| crystal | theory | r2SCAN-based isotropic Migdal–Eliashberg critical temperature corrected for spin-orbit interaction where applicable [K] |
|---|---|---|
| orthorhombic molybdenum nickel boride | isotropic Eliashberg theory in r2SCAN | 0.0 |